Computed values

We ran r2SCAN+U and HSE06 on monoclinic iron(II) oxide (FeO) (C2/c, #15) and found that its highest polar longitudinal frequency is 601 cm-1. Measurements on FeO (rocksalt, Fm-3m) find a zone-centre LO phonon of 16 THz (nonstoichiometric Fe1-xO, infrared).